* cobalt(III) phosphate (space group #82): r2SCAN+U electron mass (in the ab plane) 6.4 m_e
* RbAgTiBr6 (space group P312): r2SCAN+rVV10 electron mass (in the ab plane) 4.0 m_e, electron mass (along c) 9.2 m_e
* Bi2Ca2O5 (space group #2): r2SCAN meta-GGA electron mass (at 34° from the normal to the bc plane) 1.6 m_e, electron mass (at 34° from a) 3.9 m_e, electron mass (at 34° from b) 26 m_e
* CoSr2N2 (space group #12): r2SCAN meta-GGA electron mass (at 11° from the normal to the ab plane) 0.82 m_e, electron mass (at 11° from a) 1.1 m_e, electron mass (along b) 4.3 m_e
* Cs2PtPo2 (space group Immm): r2SCAN+rVV10 electron mass (along a) 0.35 m_e, electron mass (along b) 0.40 m_e, electron mass (along c) 3.2 m_e
* Ba2B10O17 (space group #2): r2SCAN meta-GGA electron mass (at 22° from [110]) 0.64 m_e, electron mass (at 15° from [10−1]) 0.74 m_e, electron mass (at 18° from [1−11]) 0.92 m_e
* Cu3NiO6H6Br2 (space group #166): r2SCAN+U electron mass (in the ab plane) 15 m_e, electron mass (along c) 14 m_e
* Np2PaK2Se6 (space group #12): r2SCAN+rVV10 electron mass (along b) 2.1 m_e, electron mass (at 12° from the normal to the bc plane) 2.5 m_e, electron mass (at 12° from c) 4.3 m_e
* Np2UNa2S6 (space group #12): r2SCAN+rVV10 electron mass (along a) 0.92 m_e, electron mass (along b) 1.4 m_e, electron mass (normal to the ab plane) 20 m_e
* UPtNaS3 (space group #63): r2SCAN meta-GGA electron mass (along a) 3.0 m_e, electron mass (along b) 7.9 m_e, electron mass (along c) 9.1 m_e
* orthorhombic langbeinite-type thallium cadmium sulfate: r2SCAN meta-GGA electron mass (along a) 3.3 m_e, electron mass (along c) 3.4 m_e, electron mass (along b) 3.5 m_e
* Ga2SbP (space group I-42d): r2SCAN meta-GGA electron mass (in the ab plane) 0.17 m_e, electron mass (along c) 0.18 m_e
* CuZn(OH)3Cl (space group P21/m): r2SCAN+rVV10 electron mass (along b) 4.0 m_e, electron mass (at 20° from the normal to the bc plane) 48 m_e
* V2AcSr3O8 (space group #5): r2SCAN+U electron mass (at 5° from [101]) 0.81 m_e, electron mass (at 4° from [10−1]) 1.0 m_e
* Ba4SrO5 (space group I4/m): r2SCAN meta-GGA electron mass (in the ab plane) 0.51 m_e, electron mass (along c) 0.57 m_e
* CuLaSrSe3 (space group #62): r2SCAN+rVV10 electron mass (along b) 0.44 m_e, electron mass (along a) 0.55 m_e, electron mass (along c) 0.78 m_e
* Sr(NH2)2 (space group P21/c): r2SCAN meta-GGA electron mass (at 8° from a) 0.46 m_e, electron mass (along b) 0.48 m_e, electron mass (at 8° from the normal to the ab plane) 0.49 m_e
* C13H15ClO (space group P-1): r2SCAN+rVV10 electron mass (at 19° from [111]) 3.2 m_e, electron mass (at 7° from [01−1]) 5.3 m_e, electron mass (at 20° from a) 42 m_e
* BiSF (space group P3m1): r2SCAN+rVV10 electron mass (in the ab plane) 0.44 m_e, electron mass (along c) 0.42 m_e
* AlCu2F6 (space group #58): r2SCAN meta-GGA electron mass (along c) 9.1 m_e
* SnSc2K2S6 (space group #12): r2SCAN+rVV10 electron mass (along a) 0.48 m_e, electron mass (along b) 0.50 m_e, electron mass (normal to the ab plane) 12 m_e
* LiZnPS4 (space group I-4): r2SCAN meta-GGA electron mass (in the ab plane) 1.9 m_e, electron mass (along c) 0.75 m_e
* Cr2Cs3Br9 (space group #194): r2SCAN+U+rVV10 electron mass (in the ab plane) 3.7 m_e, electron mass (along c) 3.5 m_e
* C8H7NO2S (space group #14): r2SCAN+rVV10 electron mass (at 6° from a) 3.0 m_e, electron mass (along b) 4.6 m_e, electron mass (at 6° from the normal to the ab plane) 6.0 m_e